Simulation summary

1. YFeCoSi2 (space group I-4m2): DFT-r2SCAN magnon energy bandwidth 412 meV